First-principles data

SCAN predicts that tetragonal SrAuZnSi2 (I-4m2) has a cell volume of 188.2 Å³ and a number of formula units Z of 2.

rev-vdW-DF2 gives monoclinic Hf2PtS2Se4 (Cm) a cell volume (Z = 2) of 413.3 Å³.

optB86b-vdW predicts that ZrSnSe4 (P2/m) has a cell volume (6 atoms) of 155.3 Å³ and a volume per atom of 25.89 Å³.

DFT (PBEsol) gives hexagonal Au2Ag7 (P-62m) a cell volume of 152.0 Å³ and a number of atoms in the cell of 9.

GFN1-xTB (tight binding) gives trigonal SnSi3C2Ge2 (P3m1) a cell volume of 132.4 Å³ and a number of atoms in the cell of 8.

rVV10 predicts that monoclinic C8H7SbSe2 (P2_1) has a cell volume (Z = 2) of 499.8 Å³ and a volume per atom of 13.88 Å³.

DFT (PBE) gives ZrSi2N4 (Cc) a cell volume of 307.6 Å³ and a number of formula units Z of 4.

DFT (PBEsol) predicts that cubic BaCaRuGaO6 (F-43m) (remark: not the ground state) has a cell volume (40 atoms) of 477.6 Å³.

DFT (PBEsol) gives cubic potassium tantalum oxide a cell volume (Z = 1) of 63.29 Å³.

r2SCAN+D3(BJ)-ATM gives Mg3Zn5Ge4 (P-43m) a cell volume of 222.9 Å³ and a number of atoms in the cell of 12.

SevenNet-l3i5 (machine-learned potential) gives monoclinic ScGa3O6 (Cm) a cell volume of 231.3 Å³, a number of formula units Z of 2 and a volume per atom of 11.56 Å³.

DFT (PBEsol) gives orthorhombic Ag2GeSeTe2 (Cmc2_1) a cell volume of 681.5 Å³ and a number of atoms in the cell of 24.

GFN1-xTB (tight binding) predicts that SiGe (Imm2) has a cell volume of 277.8 Å³ and a number of formula units Z of 6.

PET-MAD-S 1.6 (machine-learned potential) gives zincblende hafnium mononitride a cell volume (Z = 4) of 117.3 Å³.

r2SCAN meta-GGA predicts that Sc2AsSe (Pmmn) has a cell volume of 164.0 Å³ and a number of formula units Z of 2.

DFT (PBEsol) gives ZrHg (P4/mmm) a cell volume (2 atoms) of 41.15 Å³.

GFN1-xTB (tight binding) predicts that cubic HfPd7 (Fm-3m) has a cell volume (Z = 4) of 537.4 Å³.

r2SCAN meta-GGA gives orthorhombic LiNiRuGe (Pnma) a cell volume (16 atoms) of 189.9 Å³.

DFT (PBE) gives fcc iridium (Fm-3m) a cell volume of 58.06 Å³ and a number of atoms in the cell of 4.

SevenNet-0 (machine-learned potential) predicts that InAg (P4/mmm) (remark: doubtful: it relaxed to a cell whose proportions differ from the given one's by over 8%) has a cell volume (Z = 1) of 42.08 Å³.

PET-OMat-S (machine-learned potential) predicts that rhombohedral PbHgTe2 (R-3m) has a cell volume (hexagonal axes, Z = 3) of 386.2 Å³.

r2SCAN+SOC gives tetragonal Ti3Ru2Zn (P4/mmm) a cell volume of 88.01 Å³ and a number of atoms in the cell of 6.

MACE-MPA-0 (machine-learned potential) gives ZrNb (Cmmm) a cell volume (4 atoms) of 81.99 Å³ and a volume per atom of 20.50 Å³.

TM predicts that monoclinic Nb2Zr4B3C (C2) has a cell volume of 309.1 Å³ and a number of atoms in the cell of 20.

r2SCAN meta-GGA predicts that hcp Ru (P63/mmc) has a cell volume (2 atoms) of 26.98 Å³.

MACE-MPA-0 (machine-learned potential) predicts that YZn5 (P6/mmm) has a cell volume (Z = 1) of 101.9 Å³ and a volume per atom of 16.98 Å³.

DFT (PBEsol) predicts that orthorhombic Y2Ni2Ga (Immm) has a cell volume (10 atoms) of 178.6 Å³ and a volume per atom of 17.86 Å³.

LDA+U gives orthorhombic disodium chromate (Cmcm) a cell volume (28 atoms) of 359.1 Å³.

r2SCAN+U gives monoclinic Na3Mn2Cl8 (C2/c) a cell volume of 1224 Å³ and a number of atoms in the cell of 52.

PBE+D3(BJ) predicts that trigonal SbTaC2 (P3m1) has a cell volume (12 atoms) of 204.0 Å³.

PET-OMAD-S (machine-learned potential) gives cubic potassium hexachlorotantalate(IV) (Fm-3m) a cell volume of 937.0 Å³ and a number of formula units Z of 4.

SevenNet-0 (machine-learned potential) gives cubic copper (Fm-3m) a cell volume (4 atoms) of 47.14 Å³.